First-principles data

formula & symmetry & functional & remark & total magnetic moment [μB per formula unit] \\
\hline
cubic LuMoRu$_2$ & Fm$\bar{3}$m & r²SCAN+rVV10 & - & 0.00 \\
MnRh4 & I4/m & rMS-RPBEl & not the ground state & 3.21 \\
tetragonal MnPt$_4$Ni$_5$ & P4/m & v2-sregTM & another spin order may be lower & 8.24 \\
CrRu & Cmmm & DFT (r2SCAN) & - & 0.00 \\